Formula; Symmetry; Method; Volume [Å³ per atom]
FePt2; I41/amd; r2SCAN; 14.4